Calculated properties

r²SCAN gives TmNi4B in P6/mmm an average Bader charge of Tm of 1.64 e, an average Bader charge of Ni of -0.33 e and an average Bader charge of B of -0.32 e.
r²SCAN gives intermetallic VAu<sub>7</sub> in Fm-3m, cubic a V local moment of 2.70 μ_B.
r2SCAN+rVV10 with HSE06 band edges gives interstitial Pt in PtS<sub>2</sub> (platinum disulphide) in R-3m, rhombohedral (growth conditions most conducive to defect formation) a defect formation energy of the +2 charge state for E<sub>F</sub> at the valence band edge of -0.04 eV, a defect formation energy of the +1 charge state for E<sub>F</sub> at the valence band edge of 0.85 eV, a defect formation energy of the 0 charge state for E<sub>F</sub> at the valence band edge of 2.02 eV and a defect formation energy of the -1 charge state for E<sub>F</sub> at the valence band edge of 4.19 eV.
r²SCAN gives FeRuPt6 in C2/m an EFG V<sub>zz</sub> (Fe) of -1.12 ×10²¹ V/m², an electric field gradient asymmetry η at the iron nucleus of 0.39, an EFG V<sub>zz</sub> (Ru) of 3.01 ×10²¹ V/m², an electric field gradient asymmetry η at the ruthenium nucleus of 0.67, a Ru quadrupolar coupling constant C<sub>Q</sub> (absolute value) of 33.5 MHz and a frequency of the uppermost Ru NQR line of 9.36 MHz.
r²SCAN gives intermetallic Zr<sub>3</sub>Mn<sub>2</sub>Fe in P4/mmm, tetragonal a real part ε<sub>1</sub> of the complex permittivity for 633 nm light of -0.74 and an ε″(633 nm) of 13.
r2SCAN+U gives lithium nickel protactinium oxide (LiNiPaO<sub>4</sub>) in Imma, orthorhombic a Ni-projected spin moment magnitude from a calculation with spin-orbit coupling of 1.68 μ_B.
r²SCAN predicts that titanium manganese silicide (Ti<sub>2</sub>Mn<sub>3</sub>Si<sub>4</sub>) in Cmce, orthorhombic has an average Bader volume of Ti of 10.3 Å3, an average Bader volume of Mn of 12.5 Å3 and an average Bader volume of Si of 15.3 Å3.
r2SCAN+rVV10 gives thallium yttrium neptunium telluride (Tl<sub>4</sub>Y<sub>3</sub>NpTe<sub>8</sub>) in R-3m, rhombohedral a centroid of the occupied Np 5f PDOS (E<sub>VBM</sub> = 0) of -0.95 eV, a 5s-projected electron count per Te site in the occupied bands of 1.7, a centroid of the occupied Te 5s PDOS (E<sub>VBM</sub> = 0) of -11.09 eV, a 5p-projected electron count per Te site in the occupied bands of 4.5 and a centroid of the occupied Te 5p PDOS (E<sub>VBM</sub> = 0) of -2.59 eV.
HSE predicts that K2PbTe2 in Cmc21 has a theoretical energy band gap of 1.5 eV.
r2SCAN+rVV10 gives strontium calcium lanthanum sulfide (Sr<sub>2</sub>CaLaS<sub>4</sub>) in P2/m, monoclinic an elastic constant C<sub>11</sub> of 114 GPa, an elastic constant C<sub>12</sub> of 33.4 GPa, an elastic constant C<sub>13</sub> of 43.9 GPa, an elastic constant C<sub>22</sub> of 115 GPa, an elastic constant C<sub>23</sub> of 45.7 GPa and an elastic constant C<sub>33</sub> of 103 GPa.
r²SCAN gives barium vanadium carbide (BaVC) in P4/nmm, tetragonal a mean atomic volume of 27 Å³ per atom.
HSE gives a substitutional Sc impurity at the Zr site paired with F in an interstitial position in monoclinic zirconium(IV) oxide in P2<sub>1</sub>/c, monoclinic (remark: Sc_Zr–F_i can rearrange into a lower defect) a net spin moment at charge -2 of 0 μ_B.
GW (G0W0@r2SCAN) gives CdSiN<sub>2</sub> in I-42d, tetragonal a theoretical minimum direct energy gap of 3.84 eV, a quasiparticle renormalization factor Z at the VBM of 0.78, a quasiparticle renormalization factor Z at the CBM of 0.82, a bandgap calculated with spin–orbit coupling (SOC) of 3.27 eV and a theoretical spin-orbit-corrected direct band-gap energy of 3.84 eV.
r2SCAN+rVV10 gives bismuth zirconium oxide (Bi<sub>2</sub>ZrO<sub>5</sub>) in P2<sub>1</sub>/c, monoclinic an E<sub>f</sub> of -2.2 eV atom⁻¹.
r²SCAN gives intermetallic La<sub>2</sub>PdIrAl<sub>4</sub> in Amm2, orthorhombic a lowest optical phonon frequency at Γ (imaginary shown as negative) of 69.34 1/cm.
r²SCAN predicts that intermetallic NbNi in P4/mmm, tetragonal has a mean atomic volume of 14 Å³ per atom.
r2SCAN with spin–orbit coupling predicts that scandium manganese gallium silicide (Sc<sub>3</sub>MnGa<sub>3</sub>Si<sub>2</sub>) in P-62m, hexagonal has an anisotropy constant K of 0.13 MJ/m³ and a magnetocrystalline anisotropy energy of 0.12 meV per magnetic atom.
r²SCAN gives GeAs<sub>2</sub>O<sub>7</sub> in P-1, triclinic (at T = 300 K) an ω at 50% κ<sub>ph</sub> accumulation (100 nm grains) of 88 1/cm and an ω at 90% κ<sub>ph</sub> accumulation (100 nm grains) of 238 1/cm.
vdW-DF2 gives C<sub>16</sub>H<sub>22</sub>Br<sub>6</sub>F<sub>2</sub>As<sub>2</sub>Sn in P-1, triclinic a mean atomic volume of 14 Å³ per atom.
r2SCAN+DMFT at 600 K with U = 7 eV predicts that potassium vanadium sulfide (K<sub>2</sub>V<sub>2</sub>S<sub>5</sub>) in C2/c, monoclinic (u: 7.0, double counting: following, bands: r2scan, kelvin: 600) has a smaller of the magnetic-ion shares of the valence and conduction band edge states in DMFT, taken as 0 when no gap exists or a wide band sets it of 0.00 %.
r²SCAN gives cesium barium osmium oxide (Cs<sub>2</sub>BaOs<sub>3</sub>O<sub>12</sub>) in R-3m, rhombohedral a theoretical energy band gap of 0.0 eV.
r2SCAN+rVV10 shifted to the HSE06 gap predicts that lithium silver calcium bromide (LiAg<sub>2</sub>CaBr<sub>6</sub>) in P-1, triclinic has a theoretical onset energy in excess of the band gap E<sub>g</sub> of 0.12 eV, an E<sub>onset</sub> (direct absorption, α = 10/μm) of 0.49 eV, a 589 nm absorption coefficient due to k-conserving transitions of 22 per μm and an ideal PCE at 0.5 μm absorber thickness (direct transitions only) of 7.5 %.
strained cells' levels (r2SCAN, without spin-orbit coupling) predicts that ordered Hg<sub>0.5</sub>Zn<sub>0.5</sub>Ga<sub>2</sub>O<sub>4</sub> in F-43m, cubic (temperature: 300, bands: hse06, carriers: electrons, doping: 19) has a deformation potential Ξ of the conduction band of 6.4 eV.
r2SCAN with spin–orbit coupling predicts that holes in C<sub>8</sub>H<sub>10</sub>K<sub>2</sub>N<sub>2</sub>Zn in C2/c, monoclinic has a thermopower at 900 K for a doping level of 1e+18 cm⁻³ of 736 μV/K, a thermopower at 900 K for a doping level of 1e+19 cm⁻³ of 538 μV/K, a thermopower at 900 K for a doping level of 1e+20 cm⁻³ of 339 μV/K and a thermopower at 900 K for a doping level of 1e+21 cm⁻³ of 138 μV/K.
r2SCAN+rVV10 predicts that Rb<sub>4</sub>GeBr<sub>6</sub> in R-3c, rhombohedral has a theoretical energy band gap of 3.8 eV.
r²SCAN predicts that La3Zn4Sn4 in Immm has a plasma energy of 2.92 eV, an rms band velocity at the Fermi level of 4.87 ×10⁵ m/s, a ρλ of 29.4 ×10⁻¹⁶ Ω m², an ω<sub>p</sub>,min of 2.66 eV, a largest intraband plasma frequency of 3.08 eV and a resistivity scaling figure of merit ρλ for the best axis of 26.3 ×10⁻¹⁶ Ω m².
LDA gives BiInO<sub>3</sub> (bismuth indate) in R3c, rhombohedral (remark: doubtful: it includes the strain energy of another functional's geometry) an E<sub>f</sub> of -1.5 eV atom⁻¹.
r²SCAN predicts that ScHf5Zn6 in Immm has an EFG V<sub>zz</sub> (Sc) of -0.40 ×10²¹ V/m², an electric field gradient asymmetry η at the scandium nucleus of 0.57, a Sc quadrupolar coupling constant C<sub>Q</sub> (absolute value) of 2.14 MHz and a frequency of the uppermost Sc NQR line of 0.443 MHz.
r²SCAN predicts that CaLaMgAl<sub>2</sub>Si<sub>3</sub>O<sub>12</sub>(OH) in P2<sub>1</sub>/m, monoclinic has an average Bader charge of O of -1.65 e.
r2SCAN+rVV10 gives lithium strontium scandium bromide (LiSrScBr<sub>6</sub>) in P-31c, trigonal a mean atomic volume of 30 Å³ per atom.
r2SCAN and r2SCAN+rVV10 gives silver indium selenide (AgIn<sub>5</sub>Se<sub>8</sub>) in P-42m, tetragonal an ordinary refractive index of 2.712 and a refractive index for polarisation parallel to the c-axis of 2.701.
r²SCAN predicts that DyPtSi in Pnma has a phonon cutoff energy of 42 meV.